Simulation summary

Task: estimate the r2SCAN+rVV10 result for PdSnTe4 (space group No. 10).
Answer: spectral width of the indefinite-permittivity range 0.00 eV and average imaginary part of the interband relative permittivity (800–2500 nm) 59

Task: estimate the DFT (r2SCAN) result for Sc2Ni3Pd3 (space group No. 47).
Answer: average volume of scandium atoms by Bader partitioning 9.6 Å3, average volume of nickel atoms by Bader partitioning 13.7 Å3 and average volume of palladium atoms by Bader partitioning 17.6 Å3

Task: estimate the r2SCAN+rVV10 and r2SCAN result for MgCd2Se2S (space group Cmc21).
Answer: electron Fröhlich coupling constant 0.617, conduction-band polaron binding energy 20 meV, electron effective mass including polaronic renormalisation 0.19 m₀, hole Fröhlich coupling constant 1.48, stabilisation energy of the hole polaron 47 meV and average ħω_LO 31 meV

Q: What does DFT (r2SCAN) give for BaNi5Sb2 (space group No. 71)?
A: The interband ε2 at 0.5 eV is 72, the interband ε2 at 0.75 eV is 52, the interband ε2 at 1 eV is 34, the interband ε2 at 1.25 eV is 26, the interband ε2 at 1.5 eV is 18 and the interband ε2 at 2 eV is 11.

Task: estimate the DFT (r2SCAN) result for ThB2C (space group No. 166).
Answer: crystallographic density Dx 8.89 g/cm³, decomposition energy ΔEd (compound minus competing phases) -7 meV/atom, cohesive energy 7.06 eV per atom and DOS(EF) 0.17 per eV per atom

Task: estimate the r2SCAN+rVV10 with HSE06 band edges result for a ZrS3/PtTeSe heterobilayer (remark: this method failed a lab check: barrier for holes).
Answer: band offset VBM(bottom layer) − VBM(top layer) 0.994 eV

Task: estimate the hybrid DFT (HSE06) result for AgCuScF6 (space group No. 15).
Answer: electronic contribution to the dielectric constant 2.31, refractive index (RI) 1.52, birefringence magnitude 0.067, reflectance in the transparent region below the gap 0.043 and electronic dipole polarizability 9.39 Å³ per formula unit

Q: What does DFT (r2SCAN) give for the (331) surface of Co2FeSi (space group Fm-3m)?
A: The surface energy per unit area is 2.60 J/m^2.

Task: estimate the r2SCAN+rVV10 result for stibnite antimony trisulfide (space group No. 62).
Answer: rigidity modulus 17 GPa and E-modulus 42 GPa

Task: estimate the MACE-MPA-0 (machine-learned potential) result for La2CuP2O (space group C2/m) (-0.5% biaxial strain in the (001) plane).
Answer: strain energy Es 0.546 meV/atom and ⟨σ∥⟩ (tension positive) -0.879 GPa

When ZrO2 (Fm-3m) is measured, the band gap is 5.8 eV (cubic fluorite, indirect).
Q: What does r2SCAN+SOC give for cubic ZrO2 (space group Fm-3m)?
A: The bandgap (r2SCAN, SOC included) is 3.89 eV.

Task: estimate the DFT (r2SCAN) result for SrAgAsO4 (space group No. 74).
Answer: 4d orbital population per Ag atom (occupied states) 9.8, Ag 4d-band center vs. VBM (occupied states) -2.93 eV, 4s orbital population per As atom (occupied states) 0.5, As 4s-band center vs. VBM (occupied states) -8.96 eV, 4p orbital population per As atom (occupied states) 1.2 and As 4p-band center vs. VBM (occupied states) -5.11 eV